Simulation summary

| Compound | Space group | Method | Result |
|---|---|---|---|
| CuAuTeSe3 | No. 11 | r²SCAN | volume-specific absorption cross-section σ_abs/V of a small sphere in H₂O (400–700 nm) 16 μm²/μm³; volume-specific absorption cross-section σ_abs/V of a small sphere in H₂O (700–1350 nm) 3.3 μm²/μm³ |
| HfRh3 | No. 221 | r²SCAN | real relative permittivity (n² − k²) at 633 nm -14; imaginary dielectric function ε_2(633 nm) 19 |